DFT results

At the r²SCAN level, Ti2Co2Ir2ZnIn (space group P-4m2) shows a normalized volume derivative of the magnetic moment, (V/M)(dM/dV) of 1.57 and a hydrostatic bulk modulus of 191 GPa.
According to r²SCAN, CrCoPt2 intermetallic (space group P4/mmm) has a normalized volume derivative of the magnetic moment, (V/M)(dM/dV) of 0.91 and a hydrostatic bulk modulus of 195 GPa.
At the r²SCAN level, the lanthanum cobalt phosphide LaCo5P2 (space group Immm) shows a normalized volume derivative of the magnetic moment, (V/M)(dM/dV) of 8.86 and a hydrostatic bulk modulus of 131 GPa.
At the r²SCAN level, the magnesium manganese vanadium nitride Mg2MnVN4 (space group Pmn2_1) shows a normalized volume derivative of the magnetic moment, (V/M)(dM/dV) of 0.47 and a hydrostatic bulk modulus of 123 GPa.
At the r²SCAN level, VMn2Ru3 intermetallic (space group P4/mmm) shows a normalized volume derivative of the magnetic moment, (V/M)(dM/dV) of 0.75 and a hydrostatic bulk modulus of 217 GPa.
According to r²SCAN, EuNi12B6 (space group R-3m) has a normalized volume derivative of the magnetic moment, (V/M)(dM/dV) of 0.01 and a hydrostatic bulk modulus of 194 GPa.
At the r²SCAN level, the cobalt indium boride Co3InB (space group Pm-3m) shows a normalized volume derivative of the magnetic moment, (V/M)(dM/dV) of 1.82 and a hydrostatic bulk modulus of 181 GPa.
According to r2SCAN+U, NiCr3P6Te2O24 (space group P1) has a normalized volume derivative of the magnetic moment, (V/M)(dM/dV) of 0.05 and a hydrostatic bulk modulus of 57.1 GPa.
According to r²SCAN, Co3Pt7 intermetallic (space group C2/m) has a normalized volume derivative of the magnetic moment, (V/M)(dM/dV) of 0.54 and a hydrostatic bulk modulus of 240 GPa.
According to r²SCAN, the strontium cobalt nickel phosphide SrCoNiP2 (space group I-4m2) has a normalized volume derivative of the magnetic moment, (V/M)(dM/dV) of 0.75 and a hydrostatic bulk modulus of 85.4 GPa.
At the r²SCAN level, the barium strontium platinum oxide BaSr2PtO6 (space group P2_1/c) shows a normalized volume derivative of the magnetic moment, (V/M)(dM/dV) of 0.02 and a hydrostatic bulk modulus of 92.1 GPa.
At the r²SCAN level, the scandium hafnium phosphide Sc2HfP2 (space group P4/mbm) shows a normalized volume derivative of the magnetic moment, (V/M)(dM/dV) of 2.56 and a hydrostatic bulk modulus of 114 GPa.
According to r²SCAN, the terbium cobalt boride Tb3Co11B4 (space group P6/mmm) (remark: 4f moments left out) has a normalized volume derivative of the magnetic moment, (V/M)(dM/dV) of 1.28 and a hydrostatic bulk modulus of 181 GPa.
At the r²SCAN level, RhPt5Zn4 (space group P4/mmm) shows a normalized volume derivative of the magnetic moment, (V/M)(dM/dV) of 1.21 and a hydrostatic bulk modulus of 207 GPa.
According to r²SCAN, Sc4CoCu2 intermetallic (space group Cmmm) has a normalized volume derivative of the magnetic moment, (V/M)(dM/dV) of 1.86 and a hydrostatic bulk modulus of 80.4 GPa.
At the r²SCAN level, Co2Rh (space group Cm) shows a normalized volume derivative of the magnetic moment, (V/M)(dM/dV) of 0.67 and a hydrostatic bulk modulus of 225 GPa.